With r²SCAN with spin–orbit coupling, we obtain for holes in SrAg2GeSe2S2 (C2) (remark: The undoped crystal's own electrons and holes change the coefficient by 10 μV/K or more up to 10¹⁸ per cm³ at 900 K, and the second set's often at heavier doping and lower temperature too. Those values hang on the gap, and on giving electrons and holes the same relaxation time. r2SCAN usually makes a gap too narrow. HSE06 gives these bands a gap of 1.09 eV) a thermoelectric power (TEP) at 300 K with doping of 1e+18 per cubic centimetre of 387 μV K⁻¹, a thermoelectric power (TEP) at 300 K with doping of 1e+19 per cubic centimetre of 198 μV K⁻¹ and a thermoelectric power (TEP) at 300 K with doping of 1e+20 per cubic centimetre of 62 μV K⁻¹.

Calculations on Mg2Ag3Zn4 (C2/m, No. 12) with r2SCAN yield an average volume per atom of 16.1 Å^3/atom.